Compound; Symmetry; Functional; Result
Cu₄LaCa₂Si₄; Immm; r2SCAN meta-GGA; "N_3d(E_F) of Ca in states/(eV·Ca atom) 0.38; N_5d(E_F) of La in states/(eV·La atom) 0.69; N_4f(E_F) of La in states/(eV·La atom) 0.076; N_3d(E_F) of Cu in states/(eV·Cu atom) 0.13; N_3p(E_F) of Si in states/(eV·Si atom) 0.47"
Ti3IrGa2; C2/c; r2SCAN meta-GGA; "N_3d(E_F) of Ti in states/(eV·Ti atom) 1.08; N_5d(E_F) of Ir in states/(eV·Ir atom) 0.43; N_4s(E_F) of Ga in states/(eV·Ga atom) 0.022; N_4p(E_F) of Ga in states/(eV·Ga atom) 0.15"
TaFePt2; P4/mmm; r2SCAN meta-GGA; "N_5d(E_F) of Ta in states/(eV·Ta atom) 0.77; N_3d(E_F) of Fe in states/(eV·Fe atom) 0.94; N_5d(E_F) of Pt in states/(eV·Pt atom) 0.23"
NbMnBa₂S₆; R3̄m; r2SCAN meta-GGA; "N_5d(E_F) of Ba in states/(eV·Ba atom) 0.032; N_3d(E_F) of Mn in states/(eV·Mn atom) 0.53; N_4d(E_F) of Nb in states/(eV·Nb atom) 0.20; N_3p(E_F) of S in states/(eV·S atom) 0.18"
Bi₂Gd₂O₇; Fd3̄m; r2SCAN meta-GGA; "N_5d(E_F) of Gd in states/(eV·Gd atom) 0.074; N_4f(E_F) of Gd in states/(eV·Gd atom) 0.040; N_6s(E_F) of Bi in states/(eV·Bi atom) 0.72; N_6p(E_F) of Bi in states/(eV·Bi atom) 0.030; N_2p(E_F) of O in states/(eV·O atom) 0.50"
Yb2AlGe3; Pnma; r2SCAN meta-GGA; "N_5d(E_F) of Yb in states/(eV·Yb atom) 0.26; N_4f(E_F) of Yb in states/(eV·Yb atom) 1.49; N_3p(E_F) of Al in states/(eV·Al atom) 0.10; N_4s(E_F) of Ge in states/(eV·Ge atom) 0.013; N_4p(E_F) of Ge in states/(eV·Ge atom) 0.22"
ZnCuPtZr; F4̄3m; r2SCAN meta-GGA; "N_4d(E_F) of Zr in states/(eV·Zr atom) 1.33; N_5d(E_F) of Pt in states/(eV·Pt atom) 0.25; N_3d(E_F) of Cu in states/(eV·Cu atom) 0.22; N_3d(E_F) of Zn in states/(eV·Zn atom) 0.010"
BaAu2Ge2; I4/mmm; r2SCAN meta-GGA; "N_5d(E_F) of Ba in states/(eV·Ba atom) 0.40; N_5d(E_F) of Au in states/(eV·Au atom) 0.11; N_4s(E_F) of Ge in states/(eV·Ge atom) 0.045; N_4p(E_F) of Ge in states/(eV·Ge atom) 0.42"
Ga₂Zn₂YLa; P3̄m1; r2SCAN meta-GGA; "N_5d(E_F) of La in states/(eV·La atom) 1.04; N_4f(E_F) of La in states/(eV·La atom) 0.051; N_4d(E_F) of Y in states/(eV·Y atom) 0.77; N_3d(E_F) of Zn in states/(eV·Zn atom) 0.017; N_4s(E_F) of Ga in states/(eV·Ga atom) 0.006; N_4p(E_F) of Ga in states/(eV·Ga atom) 0.28"
AgRhTe4; P2/m; r²SCAN+rVV10; "N_4d(E_F) of Ag in states/(eV·Ag atom) 0.12; N_4d(E_F) of Rh in states/(eV·Rh atom) 0.28; N_5s(E_F) of Te in states/(eV·Te atom) 0.015; N_5p(E_F) of Te in states/(eV·Te atom) 0.37"
Y₆Ge₂SbTe₃; C2/m; r²SCAN+rVV10; "N_4d(E_F) of Y in states/(eV·Y atom) 0.32; N_4s(E_F) of Ge in states/(eV·Ge atom) 0.001; N_4p(E_F) of Ge in states/(eV·Ge atom) 0.064; N_5s(E_F) of Sb in states/(eV·Sb atom) 0.001; N_5p(E_F) of Sb in states/(eV·Sb atom) 0.059; N_5s(E_F) of Te in states/(eV·Te atom) 0.001"
Zn₉Fe₄Zr₁₁; Cmmm; r2SCAN meta-GGA; "N_4d(E_F) of Zr in states/(eV·Zr atom) 0.70; N_3d(E_F) of Fe in states/(eV·Fe atom) 0.41; N_3d(E_F) of Zn in states/(eV·Zn atom) 0.012"
Mg3ZrPt4; P4/mmm; r2SCAN meta-GGA; "N_4d(E_F) of Zr in states/(eV·Zr atom) 0.93; N_5d(E_F) of Pt in states/(eV·Pt atom) 0.19"
Ti₅SiB₂; I4/mcm; r2SCAN meta-GGA; "N_3d(E_F) of Ti in states/(eV·Ti atom) 0.94; N_3p(E_F) of Si in states/(eV·Si atom) 0.066; N_2p(E_F) of B in states/(eV·B atom) 0.11"
Sc3RuSi3; C2/m; r2SCAN meta-GGA; "N_3d(E_F) of Sc in states/(eV·Sc atom) 0.61; N_4d(E_F) of Ru in states/(eV·Ru atom) 0.38; N_3p(E_F) of Si in states/(eV·Si atom) 0.16"
Ba8Cu3In4N5; Immm; r²SCAN+rVV10; "N_5d(E_F) of Ba in states/(eV·Ba atom) 0.22; N_3d(E_F) of Cu in states/(eV·Cu atom) 0.038; N_5s(E_F) of In in states/(eV·In atom) 0.032; N_5p(E_F) of In in states/(eV·In atom) 0.50; N_2p(E_F) of N in states/(eV·N atom) 0.060"
FeCu3; P4/mmm; r2SCAN meta-GGA; "N_3d(E_F) of Fe in states/(eV·Fe atom) 0.82; N_3d(E_F) of Cu in states/(eV·Cu atom) 0.12"
Zn₄Au₃Mn; C2/m; r2SCAN meta-GGA; "N_3d(E_F) of Mn in states/(eV·Mn atom) 0.44; N_5d(E_F) of Au in states/(eV·Au atom) 0.067; N_3d(E_F) of Zn in states/(eV·Zn atom) 0.005"
TbPo; Fm3̄m; r²SCAN+rVV10; "N_5d(E_F) of Tb in states/(eV·Tb atom) 1.04; N_6p(E_F) of Po in states/(eV·Po atom) 0.081"
CuMg₁₁La; C2/m; r2SCAN meta-GGA; "N_5d(E_F) of La in states/(eV·La atom) 1.30; N_4f(E_F) of La in states/(eV·La atom) 0.086; N_3d(E_F) of Cu in states/(eV·Cu atom) 0.047"
PdMgLa₄; F4̄3m; r2SCAN meta-GGA; "N_5d(E_F) of La in states/(eV·La atom) 1.15; N_4f(E_F) of La in states/(eV·La atom) 0.11; N_4d(E_F) of Pd in states/(eV·Pd atom) 0.17"
SnLiRbSb₂; I4̄m2; r²SCAN+rVV10; "N_5s(E_F) of Sn in states/(eV·Sn atom) 0.00; N_5p(E_F) of Sn in states/(eV·Sn atom) 0.00; N_5s(E_F) of Sb in states/(eV·Sb atom) 0.00; N_5p(E_F) of Sb in states/(eV·Sb atom) 0.040"
InCu₂Se₂S; Cc; r2SCAN meta-GGA; "N_3d(E_F) of Cu in states/(eV·Cu atom) 0.59; N_5s(E_F) of In in states/(eV·In atom) 0.012; N_5p(E_F) of In in states/(eV·In atom) 0.049; N_4p(E_F) of Se in states/(eV·Se atom) 0.51; N_3p(E_F) of S in states/(eV·S atom) 0.52"
Bi₂Zr₃HfAs₂; P3m1; r2SCAN meta-GGA; "N_5d(E_F) of Hf in states/(eV·Hf atom) 0.44; N_4d(E_F) of Zr in states/(eV·Zr atom) 0.49; N_6s(E_F) of Bi in states/(eV·Bi atom) 0.005; N_6p(E_F) of Bi in states/(eV·Bi atom) 0.039; N_4s(E_F) of As in states/(eV·As atom) 0.001; N_4p(E_F) of As in states/(eV·As atom) 0.021"
MgTiZn2; P4/mmm; r2SCAN meta-GGA; "N_3d(E_F) of Ti in states/(eV·Ti atom) 0.81; N_3d(E_F) of Zn in states/(eV·Zn atom) 0.008"
Ga₃V₅; I4/mcm; r2SCAN meta-GGA; "N_3d(E_F) of V in states/(eV·V atom) 0.31; N_4s(E_F) of Ga in states/(eV·Ga atom) 0.004; N_4p(E_F) of Ga in states/(eV·Ga atom) 0.057"
Hf₇P₄; C2/m; r2SCAN meta-GGA; "N_5d(E_F) of Hf in states/(eV·Hf atom) 0.59; N_3p(E_F) of P in states/(eV·P atom) 0.064"
ScCu6Si2; P4/mmm; r2SCAN meta-GGA; "N_3d(E_F) of Sc in states/(eV·Sc atom) 0.68; N_3d(E_F) of Cu in states/(eV·Cu atom) 0.11; N_3p(E_F) of Si in states/(eV·Si atom) 0.26"
Ru₃V₂Nb; Pmma; r2SCAN meta-GGA; "N_4d(E_F) of Nb in states/(eV·Nb atom) 0.21; N_3d(E_F) of V in states/(eV·V atom) 0.59; N_4d(E_F) of Ru in states/(eV·Ru atom) 0.23"
Sn₃Pt₄Sr₂Ge; P4̄m2; r2SCAN meta-GGA; "N_4d(E_F) of Sr in states/(eV·Sr atom) 0.39; N_5d(E_F) of Pt in states/(eV·Pt atom) 0.28; N_5s(E_F) of Sn in states/(eV·Sn atom) 0.053; N_5p(E_F) of Sn in states/(eV·Sn atom) 0.46; N_4s(E_F) of Ge in states/(eV·Ge atom) 0.060; N_4p(E_F) of Ge in states/(eV·Ge atom) 0.38"
AuBi₂Se₂; P2₁/m; r²SCAN+rVV10; "N_6s(E_F) of Bi in states/(eV·Bi atom) 0.005; N_6p(E_F) of Bi in states/(eV·Bi atom) 0.30; N_5d(E_F) of Au in states/(eV·Au atom) 0.085; N_4p(E_F) of Se in states/(eV·Se atom) 0.086"
La2Mg3Cu2; C2/m; r2SCAN meta-GGA; "N_5d(E_F) of La in states/(eV·La atom) 0.98; N_4f(E_F) of La in states/(eV·La atom) 0.093; N_3d(E_F) of Cu in states/(eV·Cu atom) 0.067"